First-principles data

Formula & Symmetry & Method & Result \\
\hline
ScAl & Pbcm, orthorhombic & r2SCAN & energy above the convex hull 19 meV per atom; cohesive energy per atom 4.27 eV atom⁻¹; DOS(EF) 0.79 per eV per atom; bare linear specific-heat coefficient γb 3.74 mJ/(mol K²); calculated density 3.00 g/cm³ \\
Sr₃Au₃Zn₈ & Immm, orthorhombic & r2SCAN & energy above the convex hull 79 meV per atom; cohesive energy per atom 2.34 eV atom⁻¹; DOS(EF) 0.42 per eV per atom; bare linear specific-heat coefficient γb 14.0 mJ/(mol K²); calculated density 7.98 g/cm³; spin-orbit-corrected formation energy per atom -0.385 eV atom⁻¹ \\